Within HSE06, In$_{6}$PdSb$_{2}$ [P-62m, no. 189] is found to have a calculated band gap with spin-orbit coupling of 0.00 eV. Within r²SCAN, AlFePt$_{2}$ [P4/mmm, no. 123] is found to have a calculated band gap with spin-orbit coupling of 0.00 eV.